Task: estimate the Stillinger-Weber (force field) result for HgZnSSe [P6₃mc, hexagonal].
Answer: lowest optical phonon at the zone centre (negative if imaginary) 40.18 cm⁻¹

Task: estimate the r2SCAN+D3(BJ) result for Be₆S₅O [P31m, trigonal] (+1.6% biaxial strain in the (0001) plane, other dimensions held).
Answer: lowest optical phonon at the zone centre (negative if imaginary) 182.8 cm⁻¹, mean electronic relative permittivity 4.850, long-wavelength refractive index (mean over directions) 2.202 and birefringence (extraordinary less ordinary index) 0.015

Task: estimate the DFT-PBEsol result for D0a NbNi₃ (+1.6% biaxial strain in the (010) plane).
Answer: lowest optical phonon at the zone centre (negative if imaginary) 134.0 cm⁻¹

Q: What does r2SCAN+D3(BJ) give for VSSe [P6₃mc, hexagonal]?
A: The lowest optical phonon at the zone centre (negative if imaginary) is 30.09 cm⁻¹.

Q: What does DFT-r2SCAN give for NbP₂ [C2/m, monoclinic] (+3.6% uniaxial strain along [010])?
A: The lowest optical phonon at the zone centre (negative if imaginary) is 166.0 cm⁻¹.

Task: estimate the r2SCAN+D3(BJ) result for 1T-PdS₂ [P-3m1, trigonal] (on the lattice of PdSe2).
Answer: lowest optical phonon at the zone centre (negative if imaginary) 240.4 cm⁻¹

Task: estimate the MACE-MPA-0 (machine-learned potential) result for Cd₂HgSTe₂ [Imm2, orthorhombic].
Answer: lowest optical phonon at the zone centre (negative if imaginary) 24.42 cm⁻¹

Task: estimate the DFT-PBEsol result for MoPtNi2 [I-4m2].
Answer: lowest optical phonon at the zone centre (negative if imaginary) 159.8 cm⁻¹, resistivity from phonons at 300 K (in the basal plane) 18.73 μΩ cm, resistivity from phonons at 300 K (along c) 51.13 μΩ cm, electron-phonon coupling constant λ 0.378 and electrons' mean free path at 300 K 4.561 nm

Q: What does DFT-PBEsol give for YSc3Al4Ge4 [Cm]?
A: The lowest optical phonon at the zone centre (negative if imaginary) is 106.4 cm⁻¹.

Q: What does BEEF-vdW give for ScAgLiAl [F-43m, cubic]?
A: The lowest optical phonon at the zone centre (negative if imaginary) is 177.2 cm⁻¹.

Q: What does DFT-PBEsol give for MgSnZn2Te4 [I-4] (on the lattice of CdSnZn2Te4)?
A: The lowest optical phonon at the zone centre (negative if imaginary) is 30.20 cm⁻¹.

Task: estimate the DFT-r2SCAN result for Li2SnMg2Te4 [C2/m].
Answer: lowest optical phonon at the zone centre (negative if imaginary) 22.13 cm⁻¹

Q: What does DFT (LDA) give for PbSnSe2 [P4/mmm] (+1.6% biaxial strain in the (001) plane, other dimensions held)?
A: The lowest optical phonon at the zone centre (negative if imaginary) is -48.77 cm⁻¹.

Task: estimate the DFT-r2SCAN result for Li₂Ta₂SeS₃ [P3m1, trigonal] (-0.75% uniaxial strain along [1-100]).
Answer: lowest optical phonon at the zone centre (negative if imaginary) 44.28 cm⁻¹, mean electronic relative permittivity 11.13 and long-wavelength refractive index (mean over directions) 3.336

Q: What does r2SCAN+rVV10 give for SnPtS2Se2 [C2/m]?
A: The lowest optical phonon at the zone centre (negative if imaginary) is 87.18 cm⁻¹.

Q: What does DFT-r2SCAN give for BaLu₂O₄ [Fd-3m, cubic]?
A: The lowest optical phonon at the zone centre (negative if imaginary) is 85.36 cm⁻¹, the mean lattice thermal conductivity at 300 K is 7.803 W/(m K) and the mean lattice thermal conductivity at 300 K with a single isotope of each element is 7.811 W/(m K).

Task: estimate the HSE06+D3(BJ) result for Hf₂TiS₅Se [Cm, monoclinic] (+4.5% uniaxial strain along [100]).
Answer: lowest optical phonon at the zone centre (negative if imaginary) 52.22 cm⁻¹

Q: What does HISS give for thortveitite-type Co₂As₂O₇ (at 15 GPa) (remark: doubtful: the cells may be in different spin or electronic states, so their differences needn't come from the stated change)?
A: The lowest optical phonon at the zone centre (negative if imaginary) is -531.4 cm⁻¹.

Task: estimate the SevenNet-l3i5 (machine-learned potential) result for Ta₆C₅ [C2/m, monoclinic] (-2% biaxial strain in the (001) plane).
Answer: lowest optical phonon at the zone centre (negative if imaginary) 92.31 cm⁻¹

Q: What does DFT-r2SCAN give for AlNbO₄ [I4₁md, tetragonal] (+0.75% shear strain between [001] and [100])?
A: The lowest optical phonon at the zone centre (negative if imaginary) is 76.78 cm⁻¹.

Task: estimate the DFT-PBEsol result for CsNa₂InCl₆ [R3, rhombohedral].
Answer: lowest optical phonon at the zone centre (negative if imaginary) 27.22 cm⁻¹, mean electronic relative permittivity 2.801, long-wavelength refractive index (mean over directions) 1.674 and birefringence (extraordinary less ordinary index) -0.010

Q: What does PET-OMat-S+D3(BJ) (machine-learned potential) give for LaSb₂O₄Cl [P4/mmm, tetragonal]?
A: The lowest optical phonon at the zone centre (negative if imaginary) is 59.99 cm⁻¹.

Q: What does Stillinger-Weber (force field) give for Zn₈Se₃Te₅ [P3m1, trigonal]?
A: The lowest optical phonon at the zone centre (negative if imaginary) is 25.32 cm⁻¹.

Task: estimate the SevenNet-0 (machine-learned potential) result for Ta₂Co₉Ni [P4/mmm, tetragonal].
Answer: lowest optical phonon at the zone centre (negative if imaginary) 79.75 cm⁻¹